Computed values

With r2SCAN meta-GGA, we obtain for Na6CdCl8 [Fm-3m] a strongest infrared line of 171 cm-1, a strongest infrared line's intensity of 1434 km/mol, a total infrared intensity of 1800 km/mol and a highest polar longitudinal frequency of 253 cm-1.
With r2SCAN meta-GGA, we obtain for HoB2 [P6/mmm] a plasma energy of 5.4 eV, a root mean square Fermi speed of 0.69 ×10⁶ m/s, a states of both spins at Fermi level of 0.28 per eV per atom, an electron phonon coupling lambda of 0.43, a transport electron phonon coupling of 0.48 and a phonon energy below which half of the transport coupling lies of 46 meV.
Calculations on CaFe2B2 [I4/mmm] (at 2 GPa) with SCAN yield a calculated band gap of 0.00 eV.
Calculations on La4RuPt2 [Pbam] with r2SCAN meta-GGA yield a states at the Fermi level per eV per atom of its element (La 5d) of 0.71, a states at the Fermi level per eV per atom of its element (La 4f) of 0.061, a states at the Fermi level per eV per atom of its element (Ru 4d) of 0.10 and a states at the Fermi level per eV per atom of its element (Pt 5d) of 0.082.
Calculations on Ru-1212 (Sr2GdCu2RuO8) [P4/mbm] with r2SCAN meta-GGA yield a bulk modulus of 149 GPa. In the lab, Sr2GdCu2RuO8 (tetragonal) shows a bulk modulus of 147 GPa (Birch-Murnaghan fit to 32 GPa, B0' = 8.5, synchrotron XRD).
Calculations on Ir2Te [P63/mmc] with MACE-MPA-0 (machine-learned potential) (remark: doubtful: it relaxed to a cell whose proportions differ from the given one's by over 8%) yield a lowest optical phonon at the zone centre (negative if imaginary) of 50.75 cm⁻¹.
With r2SCAN meta-GGA, we obtain for CaGdAl3O7 [P21] a nearest neighbours (Al–O) of 1.73 Å, a nearest neighbours (Gd–O) of 2.32 Å and a nearest neighbours (Ca–O) of 2.37 Å.
With HSE06 hybrid DFT, we obtain for RbAgC2 [P42/mmc] a bulk modulus of 25 GPa.
Calculations on Mn3OF8 [Cc] with r2SCAN+U yield a Curie temperature of 129 K, a mean field temperature of 215 K, a Curie Weiss temperature of 210 K, a magnon bandwidth of 59 meV, a spin wave stiffness of 48 meV Å² and an exchange stiffness of 1.5 pJ/m.
With r2SCAN+rVV10, we obtain for Sr2MgSb2 [Cmc21] (at 300 K) a frequency below which heat is carried in 100 nm grains (50%) of 47 cm-1 and a frequency below which heat is carried in 100 nm grains (90%) of 96 cm-1.
Calculations on Ag2CuPbSe4 [I-4] with r2SCAN meta-GGA yield a density of 6.361 g/cm³, a mean distance to the nearest neighbour of 2.477 Å, a lattice constant a of 5.980 Å, a lattice constant c of 11.71 Å and a mean distance from the Pb site to its 4 nearest neighbours of 2.705 Å.
With r2SCAN meta-GGA, we obtain for BaPd2Sb2 [P4/nmm] an interband ε2 (0.5 eV) of 67, an interband ε2 (0.75 eV) of 35, an interband ε2 (1 eV) of 30, an interband ε2 (1.25 eV) of 18, an interband ε2 (1.5 eV) of 11 and an interband ε2 (2 eV) of 7.4.